[r2SCAN+rVV10 with HSE06 band edges] Ag2HgSnSe4 (Pmn21), Se vacancy, site 2a at 0 0.35 0.85, in the growth that favours it most (remark: further charges may be stable): formation energy (E_F = E_g/2) = 1.24 eV